Calculated properties

Cd2In4N7Ni21Sb (P4/mmm, No. 123) | r²SCAN | cell volume: 396.6 Å³ | number of formula units Z: 1 | volume per atom: 11.33 Å³
Al4As2NP (Cm, No. 8) | PET-OMat-S (machine-learned potential) | cell volume: 302.6 Å³ | number of atoms in the cell: 16
MnMo2O7 (R-3, No. 148) | r2SCAN+U | cell volume (hexagonal axes, 30 atoms): 588.3 Å³
BNO4Si2 (P6_3/m, No. 176) | r2SCAN+rVV10 | cell volume: 792.5 Å³ | number of atoms in the cell: 48 | volume per atom: 16.51 Å³
LiO2Sc (R-3m, No. 166) | r²SCAN | cell volume (hexagonal axes, Z = 3): 121.4 Å³
BiNb3O10 (P-1, No. 2) | r2SCANh | cell volume (Z = 2): 343.0 Å³
HfO6Sr2Ti (P4mm, No. 99) | MACE-MPA-0+D3(BJ) (machine-learned potential) | cell volume: 131.0 Å³ | number of formula units Z: 1 | volume per atom: 13.10 Å³
GePbS6Sn4 (C2/m, No. 12) | r²SCAN | cell volume: 592.0 Å³ | number of atoms in the cell: 24